Computed values

r²SCAN+U predicts that orthorhombic SmTiO$_{3}$ (space group Pnma, No. 62) (remark: 4f moments left out) has a total magnetic moment of 1.0 μB/formula unit.
r²SCAN+rVV10 predicts that triclinic C$_{26}$H$_{38}$CuN$_{4}$O$_{8}$ (space group P1, No. 1) has a total spin moment per formula unit of 1.00 μB.
DFT-LDA predicts that rhombohedral Li$_{2}$MgMn$_{3}$O$_{8}$ (space group R-3m, No. 166) (remark: other calculations of this phase find no net moment) has a net moment of 9.00 μB/formula unit.
HSE12s gives Sr2AuCoSi2 (space group P-4m2) (remark: not the ground state) a magnetic moment of 1.95 μB per formula unit.
r²SCAN+U predicts that rhombohedral Cs$_{2}$Ni$_{2}$C$_{6}$O$_{15}$ (space group R-3c, No. 167) (remark: the magnetic order is undecided) has a magnetic moment of 0.00 μB per formula unit.
r2SCAN meta-GGA predicts that Mn7Si3O14 (space group P21) has a magnetic moment of 0.00 μB per formula unit.
r²SCAN+rVV10 gives orthorhombic Hf$_{2}$FeSi (space group Cmcm, No. 63) a magnetic moment per formula unit of 0.67 μB.
revPBE gives monoclinic VWNbO$_{6}$ (space group Cm, No. 8) (remark: another spin order may be lower) a net magnetic moment of 2.23 μB/formula unit.
rVV10 gives NiAgC4N4 (space group Cmcm) (remark: doubtful: two programs disagree under rVV10; other calculations of this phase find no net moment) a total magnetic moment of 1.00 μB per formula unit.
r2SCAN meta-GGA predicts that tetragonal Ti$_{3}$Mn$_{2}$Au (space group P4/mmm, No. 123) has a total magnetic moment of 0.00 μB/formula unit.
HSE06 hybrid DFT gives ZrSiO4 (space group I41/amd) a magnetic moment per formula unit of 0.00 μB.
r²SCAN+rVV10 gives rhombohedral PbBi$_{6}$Te$_{10}$ (space group R-3m, No. 166) a net moment of 0.00 μB/formula unit.
DFT (PBE) gives rock-salt TmP (remark: not the ground state) a magnetic moment of 1.65 μB/formula unit.
r2SCAN meta-GGA predicts that Na2La2PtO6 (space group C2) has a total magnetic moment of 0.00 μB per formula unit.
r2SCAN meta-GGA predicts that ThRe2Si2 (space group I4/mmm, #139) has a net moment of 0.00 μB/formula unit.
DFT (PBE) predicts that NaLiCoF4 (space group Cmcm) has a total magnetic moment of 0.00 μB per formula unit.